DFT results

When Mg(0001) (P6_3/mmc) grown on Cr(111) (Im-3m) is calculated with r²SCAN+rVV10, the work of separation is 2.34 J/m², the shortest distance across is 2.60 Å and the contact potential is 0.115 eV.

We ran Boltzmann equation in PET-MAD, on a structure that the potential relaxed and DFT didn't on tetragonal MgZnTe2 in P-4m2 (temperature: 300) and found that its mean lattice thermal conductivity at 300 K by the Boltzmann equation in a learned potential is 14.54 W/(m K), its lattice thermal conductivity in its best direction at 300 K by the Boltzmann equation in a learned potential is 15.37 W/(m K), its lattice thermal conductivity in its worst direction at 300 K by the Boltzmann equation in a learned potential is 12.89 W/(m K), its ratio of the best direction's lattice thermal conductivity to the worst's at 300 K by the Boltzmann equation in a learned potential is 1.19, its mean lattice thermal conductivity with one isotope of each element at 300 K by the Boltzmann equation in a learned potential is 15.20 W/(m K) and its mean width of the phonons, as a share of their frequency, at 300 K by the Boltzmann equation in a learned potential is 0.80 %.

When orthorhombic BaY4Te6 in Cmcm is calculated with DFT-HSE06, the theoretical band gap is 0.00 eV.

We ran r²SCAN with spin–orbit coupling on hole transport in monoclinic Sr4Cu2O7 in P2_1/c (remark: The undoped crystal's own electrons and holes change the coefficient by 10 μV/K or more up to 10¹⁹ per cm³ at 900 K, and the second set's often at heavier doping and lower temperature too. Those values hang on the gap, and on giving electrons and holes the same relaxation time. r2SCAN usually makes a gap too narrow) and found that its Seebeck coefficient at 300 K (doping 1e+18 per cm³) is 603 μV/K, its Seebeck coefficient at 300 K (doping 1e+19 per cm³) is 406 μV/K and its Seebeck coefficient at 300 K (doping 1e+20 per cm³) is 218 μV/K.

We ran r²SCAN+rVV10 on Ce2Th2Te7 in Cm and found that its sizes of spin moments (with spin-orbit coupling, Ce) is 1.00 μB.

We ran DFT-HSE06 on orthorhombic Mg4Sn3 in Immm and found that its density of states within about 0.2 eV of the Fermi level is 0.346 states/eV per atom.

When LaMg3(100) (Fm-3m) grown on RuSi(100) (P2_13) is calculated with r²SCAN+rVV10, the shortest distance across is 2.42 Å and the interface dipole is -1.50 eV.

When orthorhombic ZrMoBN in Cmcm is calculated with DFT-r2SCAN, the shear modulus is 192 GPa and the Young's modulus is 471 GPa.

We ran r²SCAN and r²SCAN+rVV10 on rhombohedral CsGeCl3 (remark: signs depend on the cell's orientation) and found that its ions' part of the Pockels coefficient (r51) is -17.8 pm/V, its ions' part of the Pockels coefficient (r33) is -10.6 pm/V, its ions' part of the Pockels coefficient (r22) is 11.2 pm/V and its ions' part of the Pockels coefficient (r13) is -8.45 pm/V.

When cubic Cs3BiO3 in P2_13 (300 K) is calculated with r²SCAN+rVV10, the frequency below which heat is carried (50%) is 20 cm-1 and the frequency below which heat is carried (90%) is 61 cm-1.

When tetragonal Hf8Si in I4/mmm is calculated with DFT-PBEsol, the density of states within about 0.2 eV of the Fermi level is 0.863 states/eV per atom, the shear modulus (Hill average) is 50.41 GPa, the Young's modulus (Hill average) is 132.4 GPa, the elastic constant C11 is 183.1 GPa, the elastic constant C12 is 80.87 GPa and the elastic constant C13 is 93.85 GPa.

When Zn substituting for Al in Pb2AlTaO6 in Fm-3m (1 in 4) is calculated with DFT-PBEsol, the theoretical widest gap near the Fermi level is 2.766 eV and the theoretical gap between filled and empty levels is 0.000 eV.

We ran DFT-PBEsol on rhombohedral ScPdCu3Ni in R3m and found that its longitudinal speed of sound in a polycrystal is 5.506 km/s, its transverse speed of sound in a polycrystal is 2.922 km/s and its elastic Debye temperature is 413.8 K.

We ran DFT-r2SCAN on rhombohedral Rh4AlSi3 in R3 and found that its superconducting gap is 0.90 meV, its gap spread is 41 %, its London penetration depth is 84 nm, its coherence length is 38 nm, its Sommerfeld coefficient with phonon enhancement is 20 mJ/(K² mol of formula units) and its states of both spins at Fermi level is 0.61 per eV per atom.

When La2Cu7Al12 in P-3 is calculated with DFT-r2SCAN, the electrons per atom (filled shells, Al 3p) is 2.3 and the band centre from the Fermi level (filled shells, Al 3p) is -3.60 eV.

We ran DFT-r2SCAN on cubic YMgPtAg in F-43m and found that its states at the Fermi level per eV per atom of its element (Y 4d) is 1.10, its states at the Fermi level per eV per atom of its element (Pt 5d) is 0.21 and its states at the Fermi level per eV per atom of its element (Ag 4d) is 0.048.

When orthorhombic BaGe2 is calculated with DFT-r2SCAN, the highest polar longitudinal frequency is 288 cm-1.

When monoclinic MnZr2TaO8 in C2/m is calculated with r²SCAN+U, the formation energy is -3.22 eV/atom.

We ran HSE03 on orthorhombic Sr4MgZn3 in Pmm2 and found that its density of states within about 0.4 eV of the Fermi level is 0.809 states/eV per atom.

We ran r²SCAN+rVV10 on C3H12NNaO8P2 in P-1 and found that its shear modulus is 14.4 GPa, its Young's modulus is 37.7 GPa, its Poisson ratio is 0.31, its density is 1.93 g/cm³, its hydrostatic bulk modulus is 30.2 GPa and its universal anisotropy index is 1.4.

When monoclinic K4MnAs2S8 in P2/c is calculated with r²SCAN+rVV10, the formation energy is -0.92 eV/atom.

We ran DFT-HSE06 on triclinic Ca3Mn3N5 in P-1 and found that its theoretical band gap is 1.29 eV.

We ran the RPA on formation and cohesion (on r²SCAN's orbitals) on rhombohedral C5N4 in R3c and found that its cohesive energy by the RPA is 5.38 eV per atom and its formation energy by the RPA is 0.69 eV per atom.

When Hg3SeS2 in Cc is calculated with GW (G0W0 from HSE06), the theoretical band gap is 0.24 eV.